Simulation summary

hafnium sulfide Hf3S (R-3c)
functional: LDA
density of states within about 0.2 eV of the Fermi level: 0.671 states/eV per atom

copper silver iridium bromide CuAgIrBr6 (R3), ε_biax = +1.2% in the (0001) plane
functional: optPBE-vdW
density of states within about 0.2 eV of the Fermi level: 0.906 states/eV per atom

vanadium sulfide VS2 (P-3m1), constrained to the SeS2 lattice
functional: mTASK
density of states within about 0.2 eV of the Fermi level: 0.665 states/eV per atom
mean Fermi velocity: 1.829 10⁵ m/s
spin polarisation near the Fermi level: 97.99 %
largest spin moment on one atom: 1.836 μB

BaIr2Cu intermetallic (R3m), ε_biax = -3.6% in the (0001) plane, all other strains zero
functional: r2SCAN
density of states within about 0.2 eV of the Fermi level: 0.919 states/eV per atom
mean Fermi velocity: 2.816 10⁵ m/s
energy relative to the unstrained cell: 75.27 meV/atom
mean in-plane stress, positive in tension: -15.82 GPa

Mg4IrCu intermetallic (I422), under 10 GPa
functional: AM05
density of states within about 0.2 eV of the Fermi level: 0.211 states/eV per atom

zirconium ruthenium carbide ZrRu3C (Pm-3m)
functional: SOGGA
density of states within about 0.2 eV of the Fermi level: 0.286 states/eV per atom

V3W3Mo intermetallic (P-1), (010)-oriented surface, film 12.6 angstroms in thickness
functional: r2SCAN+SOC
density of states within about 0.2 eV of the Fermi level: 0.806 states/eV per atom

Ca2Cu intermetallic (I4/mmm)
functional: PBEsol
remark: doubtful
density of states within about 0.2 eV of the Fermi level: 0.878 states/eV per atom

beta1-Ni3Si
functional: LDA
density of states within about 0.2 eV of the Fermi level: 0.547 states/eV per atom
mean Fermi velocity: 1.495 10⁵ m/s

Zr3Ag2AuAl3 intermetallic (P-62m)
functional: LDA
density of states within about 0.2 eV of the Fermi level: 0.603 states/eV per atom

Rh2Pt7 intermetallic (Fmmm), constrained to the Co2Pt7 lattice
functional: LDA
density of states within about 0.2 eV of the Fermi level: 1.785 states/eV per atom

Ni3Cu2Ga (Cmmm)
functional: WC
density of states within about 0.2 eV of the Fermi level: 0.561 states/eV per atom

Sc2Ni3Si (P63/mmc), (10-10) surface, 12.8 Å film
functional: PBEsol
density of states within about 0.2 eV of the Fermi level: 0.752 states/eV per atom

CoNi2Zn intermetallic (I4/mmm), (100)-oriented surface, film 3.5 angstroms in thickness
functional: HSE12
remark: doubtful: the cells may be in different spin or electronic states, so their differences needn't come from the stated change
density of states within about 0.2 eV of the Fermi level: 0.205 states/eV per atom
spin polarisation near the Fermi level: 23.98 %
largest spin moment on one atom: 2.283 μB

Ir2PdCd3 intermetallic (Cmmm)
functional: r2SCAN
density of states within about 0.2 eV of the Fermi level: 0.470 states/eV per atom

VRuGa intermetallic (I4mm)
functional: r2SCAN+rVV10
density of states within about 0.2 eV of the Fermi level: 0.458 states/eV per atom
mean Fermi velocity: 3.487 10⁵ m/s
Drude plasma energy (mean over directions): 3.448 eV
Drude plasma energy (in the basal plane): 3.567 eV
Drude plasma energy (along c): 3.196 eV
resistivity times mean free path, ρλ (mean over directions): 16.82 10⁻¹⁶ Ω m²

Au6MgAl intermetallic (Fm-3m)
functional: PBEsol
density of states within about 0.2 eV of the Fermi level: 0.304 states/eV per atom

A15 Mo3Al (Pm-3n)
functional: r2SCAN+rVV10
density of states within about 0.2 eV of the Fermi level: 0.446 states/eV per atom

TiTa4 intermetallic (R-3m)
functional: PBEsol
density of states within about 0.2 eV of the Fermi level: 1.523 states/eV per atom

Ag2Cu2Sn intermetallic (I4mm)
functional: HISS
density of states within about 0.2 eV of the Fermi level: 0.231 states/eV per atom

La2Ir3CuGa4 intermetallic (P-4m2), ε_biax = -1% in the (110) plane
functional: r2SCAN+SOC
density of states within about 0.2 eV of the Fermi level: 0.673 states/eV per atom

silver copper tin selenide Ag2CuSnSe4 (I-4), (100)-oriented surface, film 14.7 angstroms in thickness
functional: HSE06
density of states within about 0.2 eV of the Fermi level: 0.363 states/eV per atom

Ca3Y intermetallic (P4/nmm), (101)-oriented surface, film 11.1 angstroms in thickness
functional: v2-sregTM
density of states within about 0.2 eV of the Fermi level: 1.467 states/eV per atom

NbMo8 intermetallic (I4/mmm), ε_biax = +1% in the (001) plane
functional: vdW-DF2
density of states within about 0.2 eV of the Fermi level: 0.590 states/eV per atom

Ca5ZnPb3 intermetallic (P63/mcm), (11-20)-oriented surface, film 9.4 angstroms in thickness
functional: HSE06
density of states within about 0.2 eV of the Fermi level: 0.527 states/eV per atom

V2SiMoC4 (P3m1), ε_biax = -1% in the (0001) plane
functional: r2SCAN
density of states within about 0.2 eV of the Fermi level: 0.471 states/eV per atom
energy relative to the unstrained cell: 2.215 meV/atom
mean in-plane stress, positive in tension: -3.183 GPa

Sc3In intermetallic (P63/mmc), constrained to the Ti3In lattice
functional: r2SCAN+SOC
density of states within about 0.2 eV of the Fermi level: 1.554 states/eV per atom

tantalum phosphide TaP (P-6m2)
functional: N12-SX
density of states within about 0.2 eV of the Fermi level: 0.105 states/eV per atom
energy relative to the I41md structure: 0.780 meV/atom

Ir2Ni4In2C (P4/mmm)
functional: LDA
density of states within about 0.2 eV of the Fermi level: 0.403 states/eV per atom

Mn5Pb (Cmmm)
functional: WC
density of states within about 0.2 eV of the Fermi level: 0.998 states/eV per atom
spin polarisation near the Fermi level: -6.13 %
largest spin moment on one atom: 2.856 μB

Pt2Au3 intermetallic (R-3m)
functional: r2SCAN
density of states within about 0.2 eV of the Fermi level: 0.433 states/eV per atom

TiAgZnAl (Pmmm)
functional: BLYP
density of states within about 0.2 eV of the Fermi level: 0.756 states/eV per atom
mean Fermi velocity: 3.533 10⁵ m/s